With r2SCAN, we obtain for Cs₂CdF₄ [I4/mmm] a cesium 5p occupation number per atom of 5.9, a centroid of the occupied Cs 5p PDOS (E_VBM = 0) of -5.46 eV, a cadmium 4d occupation number per atom of 9.9, a centroid of the occupied Cd 4d PDOS (E_VBM = 0) of -5.05 eV, a fluorine 2p occupation number per atom of 5.8 and a centroid of the occupied F 2p PDOS (E_VBM = 0) of -1.45 eV.